* tetragonal Nb2TaVSi4Sb4 (I4mm): DFT-r2SCAN cell volume (Z = 2) 427.9 Å³, volume per atom 17.83 Å³
* tetragonal LiZn3InS5 (I-4): r²SCAN+rVV10 cell volume 1638 Å³, number of atoms in the cell 80
* cubic Cs2SrPbF6 (Fm-3m): PET-MAD-S 1.6 (machine-learned potential) cell volume (Z = 4) 883.0 Å³
* orthorhombic MgZnSiO4 (Imma): rigid-ion Morse (force field) cell volume (28 atoms) 266.8 Å³
* monoclinic TaW2Mo (C2/m): DFT-r2SCAN cell volume (Z = 6) 391.0 Å³
* monoclinic C6H8CdN6O6 (P21/c): r²SCAN+rVV10 cell volume (Z = 2) 535.1 Å³
* Na2NiCl5 (I4mm): DFT (LDA) (remark: doubtful: it relaxed to a cell whose proportions differ from the given one's by over 8%) cell volume 341.9 Å³, number of atoms in the cell 16
* triclinic Sb3O5F3 (P1): r²SCAN+D4 cell volume (11 atoms) 154.9 Å³, volume per atom 14.08 Å³
* orthorhombic Sc2Ga3N5 (Imm2): PET-OMat-S (machine-learned potential) cell volume 258.0 Å³, number of formula units Z 2, volume per atom 12.90 Å³
* Cu2ZnSiS4 (Pmn21): HSEsol cell volume 283.2 Å³, number of atoms in the cell 16
* hexagonal Sc3CuAl3Sn2 (P-62m): DFT-r2SCAN cell volume 174.1 Å³, number of atoms in the cell 9
* rhombohedral In2AlGaO6 (R3): DFT-PBE cell volume (hexagonal axes) 333.5 Å³, number of formula units Z 3
* Mn3Co2NiPb6 (Cmmm): DFT-PBEsol cell volume (Z = 2) 450.0 Å³
* chalcopyrite silver gallium ditelluride: DFT-PBEsol cell volume 477.4 Å³, number of atoms in the cell 16
* tetragonal Ba4AsTe2I (I4/mmm): DFT-r2SCAN cell volume (Z = 2) 688.0 Å³
* ScZn3GaO6 (R3m): DFT-r2SCAN cell volume (hexagonal axes, 33 atoms) 378.9 Å³
* orthorhombic MgCd2PbO4 (Amm2): MACE-MPA-0 (machine-learned potential) cell volume (16 atoms) 282.5 Å³
* orthorhombic lanthanum rhodium oxide (LaRhO3) (Cmcm): DFT-r2SCAN cell volume (20 atoms) 246.6 Å³, volume per atom 12.33 Å³
* rhombohedral NaLaSe2 (R-3m): r²SCAN+rVV10 cell volume (hexagonal axes) 336.5 Å³, number of formula units Z 3
* triclinic Ba3PbW2O6F8 (P1): DFT-r2SCAN cell volume (Z = 1) 309.3 Å³, volume per atom 15.46 Å³
* monoclinic MgV6O15 (Cm): DFT-r2SCAN cell volume (Z = 2) 533.7 Å³, volume per atom 12.13 Å³
* trigonal HfTi3Al2 (P-3m1): DFT-r2SCAN cell volume 103.5 Å³, number of formula units Z 1
* tetragonal TlFeSe2 (I-4m2): DFT-r2SCAN cell volume 205.4 Å³, number of atoms in the cell 8
* orthorhombic ordered Hf0.25Zr0.75TiGe (Amm2): DFT-PBEsol cell volume 419.4 Å³, number of atoms in the cell 24
* Fe4PtNi3 (C2/m): DFT-PBEsol cell volume (Z = 2) 183.5 Å³
* brannerite-type magnesium metavanadate: r²SCAN+U cell volume (Z = 2) 201.8 Å³
* rhombohedral Be3HgZn3S7 (R3m): DFT-r2SCAN cell volume (hexagonal axes) 760.3 Å³, number of atoms in the cell 42, volume per atom 18.10 Å³
* triclinic C4H12F4O2S2Sn2 (P-1): r²SCAN+D3(BJ)-ATM cell volume (Z = 1) 302.9 Å³
* rhombohedral SrCaBi2O6 (R3): N12 cell volume (hexagonal axes) 454.0 Å³, number of formula units Z 3
* cubic Ca3CSe (Pm-3m): rSCAN cell volume 120.0 Å³, number of formula units Z 1
* monoclinic ordered Ge0.5Si0.5As (Cm): DFT-r2SCAN cell volume (24 atoms) 590.6 Å³
* trigonal InBSb2 (P3m1): MS-B86bl cell volume (4 atoms) 104.0 Å³